* C$_{12}$H$_{12}$Cl$_2$GaN [No. 4]: r2SCAN+rVV10 electron density of states mass 6.3 m_e, effective density of conduction states at 300 K 4e+20 per cm³, distance to the next conduction band 0.00 eV, hole mass 40 m_e, hole density of states mass 19 m_e, effective density of valence states at 300 K 2.1e+21 per cm³
* tricalcium dibismuthide (Ca$_3$Bi$_2$) [No. 167]: r2SCAN shifted to the HSE06 gap + SOC refractive index at 589 nm (across c) 3.70, refractive index at 589 nm (along c) 3.59
* Al$_{16}$Co$_3$Y$_4$ [No. 123]: r2SCAN shear modulus 74.6 GPa, Young's modulus 179 GPa, Poisson ratio 0.20, density 4.01 g/cm³, hydrostatic bulk modulus 98.2 GPa, universal anisotropy index 0.10
* Ni$_5$Ge [No. 65]: r2SCAN unscreened plasma energy of free electrons 4.55 eV, least unscreened plasma energy over polarisations 4.28 eV, lowest plasmon 18.23 eV, plasmonic quality −ε1/ε2 at 633 nm 0.45, sunlight absorbed by an opaque piece 32 %, daylight through a 10 nm film 21 %
* Ca$_2$SrO$_3$ [No. 164], neutral O vacancy: r2SCAN with the RPA's correction energy of a vacancy of the most electronegative element with the RPA's correction 7.24 eV
* C6H8F5NS [P-1]: r2SCAN+rVV10 shifted to the HSE06 gap onset of direct absorption at 1 per μm 5.33 eV, calculated onset above band gap 0.31 eV, onset of direct absorption at 10 per μm 5.71 eV, direct absorption at 589 nm 0.00 per μm, efficiency of an ideal solar cell 0.5 μm thick by direct absorption 0.0 %
* TaInZn$_2$N$_4$ [No. 31], at T = 600 K: r2SCAN lattice thermal conductivity 14 W/(m K), isotopically pure lattice thermal conductivity 15 W/(m K), lattice thermal conductivity in 100 nm grains 7.9 W/(m K), lattice thermal diffusivity 5.0 mm²/s, isochoric heat capacity 2.89 MJ/(m³ K), heat capacity weighted anharmonic linewidth percent of frequency 1.4
* LuLaMgSiO$_6$ [No. 146]: HSE06+BSE (remark: doubtful) binding energy of the lowest direct exciton 0.898 eV, energy of the lowest bright exciton 6.057 eV, refractive index at 589 nm with excitons 2.065